DFT results

Task: estimate the r2SCAN+rVV10 result for Sn(100) [I4_1/amd] on top of BaZrO3(110) [Pm-3m].
Answer: shortest distance across 2.17 Å and interface dipole 0.917 eV

Task: estimate the r2SCAN+rVV10 result for Al(111) [Fm-3m] on top of ZnS(0001)A [P6_3mc] [4H polytype].
Answer: shortest distance across 2.28 Å and interface dipole -0.809 eV

Task: estimate the r2SCAN+rVV10 result for ScPd3(100) [Pm-3m] on top of MnTe(10-12) [P6_3/mmc].
Answer: shortest distance across 2.56 Å and interface dipole 0.63 eV

Q: What does r2SCAN+rVV10 give for CdSnP2(100) [I-42d] on top of AlInP2(001) [P-4m2] [zincblende (100)], lattice match 4?
A: The shortest distance across is 2.32 Å.

Q: What does r2SCAN+rVV10 give for FeNi(100) [P4/mmm] on top of ZnTe(110) [F-43m]?
A: The shortest distance across is 2.43 Å and the interface dipole is 0.13 eV.

Q: What does r2SCAN+rVV10 give for V3Ge(100) [Pm-3n] on top of Ag2GeS3(100) [Cmc2_1]?
A: The shortest distance across is 2.28 Å and the interface dipole is -1.86 eV.

Q: What does r2SCAN+rVV10 give for Pm-3m Ca3BiN(110) on P4mm BaTiO3(110)?
A: The shortest distance across is 2.22 Å.

Task: estimate the r2SCAN+rVV10 result for IrO2(110) [P4_2/mnm] on top of SrTa4O11(10-12) [P6_322].
Answer: shortest distance across 1.89 Å

Q: What does r2SCAN+rVV10 give for Nb3Te(110) [Pm-3n] on top of TiNiSn(110) [F-43m]?
A: The shortest distance across is 2.45 Å and the interface dipole is -0.71 eV.

Q: What does r2SCAN+rVV10 give for HfRu(110) [Pm-3m] on top of CaCN2(01-12) [R-3m]?
A: The shortest distance across is 2.28 Å and the interface dipole is 2.22 eV.

Q: What does r2SCAN+rVV10 give for Pd2B(010) [Pnnm] on top of Ca4Bi2O(001) [I4/mmm]?
A: The shortest distance across is 2.71 Å and the interface dipole is 0.59 eV.

Q: What does r2SCAN+rVV10 give for AlInP2(100) [P-4m2] [zincblende (110)] on top of Si(100) [Fd-3m]?
A: The shortest distance across is 2.20 Å.

Q: What does r2SCAN+rVV10 give for Pt2Si(101) [I4/mmm] on top of CdO(100) [Fm-3m], lattice match 2?
A: The shortest distance across is 2.25 Å and the interface dipole is 0.614 eV.

Task: estimate the r2SCAN+rVV10 result for SrRuO3(010) [Pnma] on top of BaTiO3(100) [P4mm].
Answer: shortest distance across 1.91 Å and interface dipole -2.89 eV

Task: estimate the r2SCAN+rVV10 result for P63/mmc Hf3Al3C5(0001) on I-42d MgSiAs2(100).
Answer: shortest distance across 2.37 Å and interface dipole -1.48 eV

Task: estimate the r2SCAN+rVV10 result for Au(110) [Fm-3m] on top of CuGaTe2(110) [I-42d].
Answer: shortest distance across 2.60 Å and interface dipole 0.271 eV